rhombohedral MgAlC (magnesium aluminum carbide) in R-3m, No. 166
functional: r2SCAN+rVV10
elastic modulus c11: 253 GPa
elastic modulus c12: 81.1 GPa
elastic modulus c13: 23.1 GPa
elastic modulus c33: 181 GPa
elastic modulus c44: 22.2 GPa
elastic modulus c14: 22.0 GPa

C26H16N8O2 in P-1
functional: r2SCAN+rVV10
elastic modulus c45: 1.1 GPa
elastic modulus c46: 0.2 GPa
elastic modulus c56: 5.8 GPa

La2ZnGe in P21/m
functional: r2SCAN
elastic modulus c44: 45.3 GPa
elastic modulus c55: 24.5 GPa
elastic modulus c66: 24.4 GPa
elastic modulus c15: 2.3 GPa
elastic modulus c25: 0.8 GPa
elastic modulus c35: 2.1 GPa

Ca2RhNbO6 in P21/c
functional: r2SCAN
elastic modulus c44: 84.1 GPa
elastic modulus c55: 67.2 GPa
elastic modulus c66: 125 GPa
elastic modulus c15: -4.3 GPa
elastic modulus c25: -9.9 GPa
elastic modulus c35: 24.6 GPa

tetragonal CuHfGeAs in P4/nmm, No. 129
functional: r2SCAN
elastic modulus c11: 246 GPa
elastic modulus c12: 79.8 GPa
elastic modulus c13: 85.7 GPa
elastic modulus c33: 182 GPa
elastic modulus c44: 71.2 GPa
elastic modulus c66: 97.1 GPa

Ba6Te5Se in C2/m
functional: r2SCAN+rVV10
elastic modulus c11: 57.9 GPa
elastic modulus c12: 17.4 GPa
elastic modulus c13: 25.2 GPa
elastic modulus c22: 57.8 GPa
elastic modulus c23: 25.1 GPa
elastic modulus c33: 50.1 GPa

tetragonal Rh2CaB2N in I4/mmm, No. 139
functional: r2SCAN
elastic modulus c11: 252 GPa
elastic modulus c12: 180 GPa
elastic modulus c13: 146 GPa
elastic modulus c33: 327 GPa
elastic modulus c44: 67.9 GPa
elastic modulus c66: 138 GPa

cubic Ta2NbW intermetallic in Fm-3m, No. 225
functional: r2SCAN
elastic modulus c11: 325 GPa
elastic modulus c12: 171 GPa
elastic modulus c44: 55.4 GPa

monoclinic HfNbFeSi2 (hafnium niobium iron silicide) in C2/m, No. 12
functional: r2SCAN
elastic modulus c11: 327 GPa
elastic modulus c12: 143 GPa
elastic modulus c13: 68.2 GPa
elastic modulus c22: 252 GPa
elastic modulus c23: 110 GPa
elastic modulus c33: 333 GPa

monoclinic Sc4Zn2In5 intermetallic in P2/m, No. 10
functional: r2SCAN
elastic modulus c11: 115 GPa
elastic modulus c12: 46.7 GPa
elastic modulus c13: 54.3 GPa
elastic modulus c22: 90.1 GPa
elastic modulus c23: 64.9 GPa
elastic modulus c33: 116 GPa

orthorhombic YRu2Al10 intermetallic in Cmcm, No. 63
functional: r2SCAN
elastic modulus c44: 76.4 GPa
elastic modulus c55: 72.5 GPa
elastic modulus c66: 54.9 GPa

monoclinic Y2Ni2In3 intermetallic in C2/m, No. 12
functional: r2SCAN
elastic modulus c11: 117 GPa
elastic modulus c12: 72.7 GPa
elastic modulus c13: 66.3 GPa
elastic modulus c22: 122 GPa
elastic modulus c23: 77.3 GPa
elastic modulus c33: 128 GPa

monoclinic In8Bi3 intermetallic in C2/m, No. 12
functional: r2SCAN+rVV10
elastic modulus c44: 6.0 GPa
elastic modulus c55: 4.6 GPa
elastic modulus c66: 13.6 GPa
elastic modulus c15: 0.8 GPa
elastic modulus c25: 0.1 GPa
elastic modulus c35: 4.7 GPa

tetragonal Sc5Co4Ir intermetallic in P4/mmm, No. 123
functional: r2SCAN
elastic modulus c11: 220 GPa
elastic modulus c12: 65.6 GPa
elastic modulus c13: 57.7 GPa
elastic modulus c33: 221 GPa
elastic modulus c44: 60.8 GPa
elastic modulus c66: 76.8 GPa

tetragonal Yb2Pd2Cd intermetallic in P4/mbm, No. 127
functional: r2SCAN
elastic modulus c11: 105 GPa
elastic modulus c12: 58.7 GPa
elastic modulus c13: 61.2 GPa
elastic modulus c33: 90.3 GPa
elastic modulus c44: 39.8 GPa
elastic modulus c66: 31.8 GPa

monoclinic BeSiAsP in Cc, No. 9
functional: r2SCAN
elastic modulus c44: 85.2 GPa
elastic modulus c55: 85.3 GPa
elastic modulus c66: 52.9 GPa
elastic modulus c15: 0.0 GPa
elastic modulus c25: 0.0 GPa
elastic modulus c35: -1.1 GPa